LiScPdNi (F-43m) by PET-OMat-S (machine-learned potential) → unit cell volume 240.1 Å³, number of formula units Z 4
Pb2WTiO6 (lead tungsten titanium oxide) (C2/m) by HISS → unit cell volume 246.1 Å³, number of formula units Z 2
rock-salt burnt lime (Fm-3m) by AM05 → unit cell volume (Z = 4) 109.0 Å³
Pb3S2Te (Immm) by B3PW91 → unit cell volume (Z = 2) 354.7 Å³
zinc-blende cadmium(II) telluride by PBE+D3(BJ) → unit cell volume 279.0 Å³, number of atoms in the cell 8, volume per atom 34.87 Å³
Ta3VW2C3 (P3m1) by rev-vdW-DF2 → unit cell volume 115.5 Å³, number of formula units Z 1
Rb3SSe2 (P-62m) by r2SCAN → unit cell volume (12 atoms) 453.5 Å³
AlAs4Ge2Zn (Fmm2) by r2SCAN → unit cell volume 740.8 Å³, number of formula units Z 4
BO4Ta (I41/amd) by PBE → unit cell volume (24 atoms) 217.4 Å³
Cr2SnS4 (chromium tin sulfide) (Imma) by r2SCAN → unit cell volume 560.6 Å³, number of formula units Z 4
CuMgInTe3 (copper magnesium indium telluride) (Cm) by r2SCAN+rVV10 → unit cell volume 372.7 Å³, number of atoms in the cell 12
F7GeHgRb (Cmcm) by r2SCAN → unit cell volume (Z = 4) 681.2 Å³, volume per atom 17.03 Å³
LiVOF3 (P21) by r2SCAN+U → unit cell volume 139.2 Å³, number of atoms in the cell 12, volume per atom 11.60 Å³
Ga2AlAs3 (gallium aluminum arsenide) (I-4m2) by revPBE → unit cell volume (12 atoms) 296.3 Å³
Sc3Al2AgSe8 (scandium aluminum silver selenide) (R3m) by r2SCAN → unit cell volume (hexagonal axes) 1003 Å³, number of formula units Z 3, volume per atom 23.87 Å³
AuInTe2 (R-3m) by PBEsol → unit cell volume (hexagonal axes) 309.9 Å³, number of atoms in the cell 12
Au3KSi2SnTe6 (P312) by r2SCAN+rVV10 → unit cell volume (Z = 1) 398.3 Å³
body-centered cubic trisilver phosphate by HSE06 → unit cell volume 223.4 Å³, number of atoms in the cell 16
cubic double perovskite MnMoO6Sr2 by PBEsol (remark: doubtful) → unit cell volume 457.7 Å³, number of formula units Z 4
RbAuS (rubidium gold sulfide) (P-6m2) by PBEsol → unit cell volume (3 atoms) 78.12 Å³
CuSc3O5 (copper scandium oxide) (P63/mmc) by r2SCAN → unit cell volume (18 atoms) 198.7 Å³
LiNi intermetallic (Pm-3m) by PBE → unit cell volume (2 atoms) 22.44 Å³
SrCu5Sb3 (strontium copper antimonide) (Cmcm) by r2SCAN → unit cell volume (36 atoms) 710.6 Å³
CaYNi4P4 (calcium yttrium nickel phosphide) (P4/mmm) by r2SCAN → unit cell volume (10 atoms) 139.9 Å³